| Formula | Space group | Method | Frohlich mass (hole) [m_e] | Fröhlich-model mass m* of conduction electrons [m_e] |
|---|---|---|---|---|
| monoclinic Hf₃O₈Sn | P2, No. 3 | r2SCAN meta-GGA | 4.6 | 1.2 |
| orthorhombic CaO₃Zr | - | r2SCAN meta-GGA | 1.7 | 0.94 |